BaBO3 (P1)
functional: SCAN+rVV10
unit cell volume: 151.6 Å³
number of formula units Z: 2

AlIrFeNb (#216)
functional: r2SCAN meta-GGA
unit cell volume (16 atoms): 230.1 Å³

PbCuAsS4 (C2)
functional: r2SCAN meta-GGA
unit cell volume (42 atoms): 1002 Å³

CoSc3Ge2 (#62)
functional: r2SCAN meta-GGA
unit cell volume: 440.2 Å³
number of formula units Z: 4

c-Zr3N4
functional: DFT (PBEsol)
unit cell volume (28 atoms): 301.0 Å³

rocksalt TiC
functional: DFT-LDA
unit cell volume: 77.59 Å³
number of formula units Z: 4
volume per atom: 9.699 Å³

Bi2Sb4S3Te6 (#8)
functional: r²SCAN+D3(BJ)
unit cell volume: 921.8 Å³
number of atoms in the cell: 30
volume per atom: 30.73 Å³

AlCoTa4 (#124)
functional: r²SCAN+rVV10
unit cell volume: 194.7 Å³
number of atoms in the cell: 12
volume per atom: 16.23 Å³

AcBO3 (#62)
functional: r2SCAN meta-GGA
unit cell volume (20 atoms): 270.6 Å³

Pd3B (#62)
functional: r2SCAN meta-GGA
unit cell volume: 203.4 Å³
number of atoms in the cell: 16
volume per atom: 12.71 Å³

AgAlF6 (#148)
functional: SevenNet-0 (machine-learned potential)
unit cell volume (hexagonal axes, 24 atoms): 319.1 Å³

Be3Lu4O9 (#34)
functional: r²SCAN0
unit cell volume: 773.8 Å³
number of atoms in the cell: 64
volume per atom: 12.09 Å³

ordered Ga0.5Al0.5N (#10)
functional: PET-OMAD-S (machine-learned potential)
unit cell volume: 106.3 Å³
number of atoms in the cell: 12
volume per atom: 8.858 Å³

ErYCu2O4 (P-3m1)
functional: r2SCAN meta-GGA
unit cell volume: 120.4 Å³
number of atoms in the cell: 8
volume per atom: 15.05 Å³

AlInPSb (#156)
functional: DFT (PBE)
unit cell volume: 111.3 Å³
number of formula units Z: 1
volume per atom: 27.82 Å³

Zn6Sr3Sb2As4 (#12)
functional: DFT (PBEsol)
unit cell volume (Z = 2): 700.1 Å³